Simulation summary

HSE gives Cu₂TlGaSe₄ in I4̄2m a formation energy of -0.5 eV/atom.

r²SCAN predicts that Cu₅Au₄Ga in P1̄ has an electrons per atom (filled shells, Cu 3d) of 9.8, a band centre from the Fermi level (filled shells, Cu 3d) of -2.70 eV, an electrons per atom (filled shells, Au 5d) of 9.7, a band centre from the Fermi level (filled shells, Au 5d) of -5.11 eV, an electrons per atom (filled shells, Ga 4s) of 1.4 and a band centre from the Fermi level (filled shells, Ga 4s) of -7.20 eV.

r²SCAN gives Ba₂La₄CuPtO₁₀ in Cmmm (for T = 300 K) a median free path (heat carriers) of 10 nm, a median speed (heat carriers) of 2.3 km/s and a median lifetime (heat carriers) of 5.0 ps.

HSE predicts that Cs₄CrSe₄ in I4̄2m (cell parameters taken from Cs₄CrTe₄) has a calculated band gap of 2.0 eV.

r²SCAN gives Ca₃La₃(BO₃)₅ in P6₃mc a formation energy of -3.3 eV/atom.

r²SCAN predicts that RuAl₃ in Cmcm has an electrons per atom (filled shells, Ru 4d) of 7.7, a band centre from the Fermi level (filled shells, Ru 4d) of -2.63 eV, an electrons per atom (filled shells, Al 3p) of 2.0 and a band centre from the Fermi level (filled shells, Al 3p) of -3.98 eV.

r²SCAN predicts that CaZnGe in P-6m2 has an absorption of a small sphere in water (400 to 700 nm) of 14 μm²/μm³ and an absorption of a small sphere in water (700 to 1350 nm) of 4.2 μm²/μm³.

r²SCAN+rVV10 gives C₁₇H₁₂ClNO₅ in P1̄ an energy above hull of 265 meV/atom, a cohesive energy of 5.25 eV/atom and a density of 1.59 g/cm³.

r²SCAN+rVV10 with HSE06 band edges gives Sr vacancy in Sr3Si2As4 in C2/c (site 4e at 0 0.06 0.25) (remark: further charges may be stable) a zero phonon line (electron capture at charge +1) of 1.33 eV, a relaxation energy (electron capture at charge +1) of 0.14 eV, an emission peak if radiative (electron capture at charge +1) of 1.19 eV and an emission width at 300 K (electron capture at charge +1) of 0.20 eV.

r²SCAN+rVV10 gives InGa₂Te₃ (001) in C2/m a surface energy of 0.1 J/m2.

GGA-PBEsol predicts that UGe2 in Cmmm (+1.5% biaxial strain in the (100) plane) has a longest distance from U to its first shell of neighbours of 3.441 Å and a strain normal to the (100) plane of -1.189 %.

r²SCAN predicts that a random alloy of Zn0.875Ru0.125O in P63mc has a mean nearest neighbour distances (Zn–O) of 1.98 Å and a mean nearest neighbour distances (Ru–O) of 2.10 Å.